[r²SCAN with HSE06 band edges] Na4CdU3N8 (R-3m), substitutional lithium on the cadmium site: transition level above valence band (0/-1) = 0.04 eV, transition level below conduction band (0/-1) = 2.23 eV